DFT results

Within r2SCAN+SOC, the lanthanum hafnium oxide La2HfO2 in I4/mmm is found to have a cell volume of 256.4 Å³ and a number of formula units Z of 2. intermetallic NbMo8 in I4/mmm was studied in PET-OMat-S (machine-learned potential), where its cell volume equals 288.9 Å³ and its number of atoms in the cell equals 18.